DFT results

formula, symmetry, functional, remark, result
GaTi4S8, F-43m, r2SCAN, -, unit-cell volume (52 atoms) 1000 Å³
ZrSiO4, R-3m, SevenNet-l3i5+D3(BJ) (machine-learned potential), -, "unit-cell volume (hexagonal axes, Z = 6) 821.5 Å³"
AlSc4BN6, P3m1, r2SCAN, -, unit-cell volume 149.5 Å³; number of formula units Z 1
IrPtAl2, Cmmm, HSEsol, -, unit-cell volume (Z = 2) 109.0 Å³
calcium cadmium chloride (CaCdCl4), C2/m, PET-OMat-S+D3(BJ) (machine-learned potential), -, unit-cell volume 315.4 Å³; number of formula units Z 2; volume per atom 26.29 Å³
Sc2GaN3, P-3m1, rSCAN, -, unit-cell volume 64.38 Å³; number of atoms in the cell 6
cobalt tantalum oxide (CoTa2O7), P-1, r2SCAN+U+rVV10, -, unit-cell volume 438.4 Å³; number of atoms in the cell 40
POF, Pna2_1, r2SCAN+D3(BJ), doubtful: two programs disagree under rVV10, unit-cell volume (Z = 4) 194.7 Å³